Within HSE06+D3(BJ), Ti2Se3Te (P-6m2) is found to have a density of states within about 0.4 eV of the Fermi energy of 0.286 states/eV per atom.

Ge5Te6 (R-3m) (-1% biaxial strain in the (0001) plane) was studied in optB88-vdW, where its density of states within about 0.4 eV of the Fermi energy equals 0.486 states/eV per atom.

Within DFT-HSE06, neutral hydrogen at an interstitial site (H<sub>i</sub>) in CGe<sub>7</sub>Si<sub>4</sub> (Cm) (36-atom cell) is found to have a density of states within about 0.4 eV of the Fermi energy of 0.086 states/eV per atom.

GaHf<sub>8</sub>N<sub>4</sub> (I4/m) (on the lattice of Ti8GaN4) was studied in DFT-PBEsol (remark: doubtful: the average over energy may be far from the value at the Fermi level itself, and can even change the other way), where its density of states within about 0.4 eV of the Fermi energy equals 0.479 states/eV per atom.

Nb2MnTe4 (C2/m) (spins 120° spiral) was studied in DFT-r2SCAN, where its density of states within about 0.4 eV of the Fermi energy equals 0.391 states/eV per atom, its maximum spin magnetic moment on a single atom equals 4.263 μ_B and its relative total energy (ferromagnetic start = 0) equals 1.259 meV per Mn atom.

Within DFT-PBEsol, C<sub>4</sub>Nb<sub>6</sub>TaW (P3m1) (at 8 GPa) is found to have a density of states within about 0.4 eV of the Fermi energy of 0.443 states/eV per atom.

CGe<sub>3</sub>Si<sub>4</sub> (P-4m2) was studied in optB88-vdW, where its density of states within about 0.4 eV of the Fermi energy equals 0.088 states/eV per atom.

Within MS-PBEl, As<sub>4</sub>La<sub>2</sub>NiPd<sub>3</sub> (C222) is found to have a density of states within about 0.4 eV of the Fermi energy of 0.394 states/eV per atom.

CoFe<sub>4</sub>Ni<sub>3</sub>Pt<sub>4</sub> (Imm2) was studied in DFT-r2SCAN, where its density of states within about 0.4 eV of the Fermi energy equals 0.568 states/eV per atom, its spin polarization around the Fermi energy equals -51.44 %, its maximum spin magnetic moment on a single atom equals 3.240 μ_B and its mixing energy relative to FeCoPt and FeNiPt in the P63/mmc structure equals 0.142 meV per atom.

L10 ZnPt (P4/mmm) (on the lattice of MnPt) was studied in DFT-r2SCAN, where its density of states within about 0.4 eV of the Fermi energy equals 0.239 states/eV per atom and its frequency of the highest optical mode at Γ in the computed cell equals 171.7 1/cm.

A substitutional palladium impurity at the iridium site (PdIr) in CaIr<sub>4</sub>Si<sub>4</sub>Zr (P4/mmm) (1 in 12) was studied in r2SCAN+SOC, where its density of states within about 0.4 eV of the Fermi energy equals 0.305 states/eV per atom.

NbPtSe<sub>8</sub>Sn<sub>2</sub> (P2/m) was studied in r2SCAN+D3(BJ), where its density of states within about 0.4 eV of the Fermi energy equals 0.296 states/eV per atom.

Within rev-vdW-DF2, MoNbSe<sub>4</sub> (P-3m1) is found to have a density of states within about 0.4 eV of the Fermi energy of 0.413 states/eV per atom.

Within DFT-r2SCAN, WTiMo2Se7S (P1) (close pair) is found to have a density of states within about 0.4 eV of the Fermi energy of 0.327 states/eV per atom.

Within DFT-PBEsol, FeGaSnZr<sub>6</sub> (P-6) (remark: doubtful: the average over energy may be far from the value at the Fermi level itself, and can even change the other way) is found to have a density of states within about 0.4 eV of the Fermi energy of 1.023 states/eV per atom.

Within DFT-PBEsol, a neutral Ga vacancy in Mg4Au3Ga (P4/mmm) (32-atom cell) is found to have a density of states within about 0.4 eV of the Fermi energy of 0.276 states/eV per atom.